crystal & space group & functional & volume of the conventional unit cell [Å³] & number of formula units Z \\
\hline
Hf2ZrCN2 & P3m1 & PET-MAD-S 1.6 (machine-learned potential) & 72.99 & 1 \\